Compound & Space group & Method & Effective mass of holes within the layers [mₑ] & Hole DOS effective mass [mₑ] & N_V (300 K) [cm^-3] & Energy separation to the next valence band of the same spin [eV] & Separation of the valence-band edges of the two spin channels [eV] \\
\hline
copper chromium selenophosphate & C2, #5 & r²SCAN+rVV10 & 1.3 & 1.3 & 3.8e+19 & 0.13 & 0.06 \\